Simulation summary

PBE+U run on K2Cr2B2O7 (space group P1, #1) (remark: another spin order may be lower) finished: net moment per formula unit = 6.01 μB
r2SCAN+rVV10 run on Na2Sb2(C2O4)F6 (space group C2/c, #15) finished: net moment per formula unit = 0.00 μB
r2SCAN meta-GGA run on BeW6O12 (space group P1, #1) finished: net moment per formula unit = 0.00 μB
r2SCAN meta-GGA run on gallium(III) telluride (space group Imm2, #44) finished: net moment per formula unit = 0.00 μB